Calculated properties

r²SCAN+rVV10 run on YAgS₂ in #160 finished: unit-cell volume (hexagonal axes, 12 atoms) = 280.3 Å³, volume per atom = 23.36 Å³
HSE06 hybrid DFT run on ordered Mg₀.₂₅Zn₀.₇₅Te in #215 finished: cell volume (8 atoms) = 241.2 Å³, volume per atom = 30.15 Å³
DFT (PBEsol) run on rutile-type tungsten dioxide finished: unit cell volume = 65.46 Å³, number of formula units Z = 2, volume per atom = 10.91 Å³
PET-OMat-S (machine-learned potential) run on Cs₂CuCoF₆ in #225 finished: unit cell volume (40 atoms) = 625.4 Å³
rigid-ion Morse (force field) run on TiSiO₄ (titanium orthosilicate) in #51 finished: cell volume V = 239.8 Å³, number of formula units Z = 2
DFT (PBE) run on Cs₄MnNi₃F₁₂ in #166 finished: unit-cell volume (hexagonal axes) = 1030 Å³, number of formula units Z = 3
r2SCAN meta-GGA run on HfAg in #129 finished: volume of the unit cell (Z = 2) = 77.24 Å³, volume per atom = 19.31 Å³
rVV10 run on C₂H₆Cu in #14 finished: unit cell volume = 143.8 Å³, number of formula units Z = 2, volume per atom = 7.990 Å³
AM05 run on C15 TaV₂ in #227 finished: unit cell volume (24 atoms) = 349.4 Å³, volume per atom = 14.56 Å³
DFT-LDA run on HgZn₃Se₄ in #156 finished: unit-cell volume = 186.3 Å³, number of formula units Z = 1
SCAN run on HfIrCu₄ in #216 finished: unit cell volume (24 atoms) = 307.8 Å³
PET-OMat-S+D3(BJ) (machine-learned potential) run on InAl₂P₂N in #44 finished: cell volume = 217.7 Å³, number of atoms in the cell = 12